HfPdAs2 (P4/nmm) by DFT (r2SCAN) -> conventional cell volume 138.7 Å³, number of atoms in the cell 8, volume per atom 17.34 Å³